Computed values

[BLYP] AlGeSb (P-3m1): cell volume = 182.3 Å³, number of atoms in the cell = 6
[r2SCAN] strontium indate (SrIn2O4) (P21): cell volume V = 431.6 Å³, number of formula units Z = 4, volume per atom = 15.41 Å³